Computed values

Q: What does r2SCAN give for hexagonal HfTi$_2$ (space group P-62m, #189)?
A: The resistivity times mean free path along worst axis is 21.5 ×10⁻¹⁶ Ω m².

Q: What does r2SCAN give for Zr12Zn12O (space group F-43m) (no spin)?
A: The formation energy is -0.53 eV/atom.

Task: estimate the r2SCAN result for orthorhombic Ga$_5$P$_3$Te$_2$S (space group Pmm2, #25).
Answer: highest polar longitudinal frequency 392 cm-1

Task: estimate the PBEsol result for monoclinic Na$_2$Ag$_3$F$_4$Br (space group Cm, #8).
Answer: formation energy -1.42 eV/atom

Task: estimate the r2SCAN+U result for hexagonal CeUCl$_6$ (space group P-6, #174).
Answer: energy above hull 0.0 meV/atom and density 4.64 g/cm³

Q: What does AFQMC on cohesion (against r2SCAN+rVV10) give for triclinic K$_2$TeS$_4$ (space group P1, #1)?
A: The correction by AFQMC to the cohesive energy is -0.09 eV per atom.

Task: estimate the r2SCAN result for orthorhombic Y$_2$NiAs (space group Amm2, #38).
Answer: shear modulus 53.8 GPa, Young's modulus 135 GPa, Poisson ratio 0.25, density 6.06 g/cm³, hydrostatic bulk modulus 90.7 GPa and universal anisotropy index 0.16

Q: What does r2SCAN+U give for tetragonal GaCrIrO$_6$ (space group P4$_2$nm, #102)?
A: The energy above hull is 20 meV/atom, the density is 7.49 g/cm³ and the formation energy with spin-orbit coupling is -1.658 eV/atom.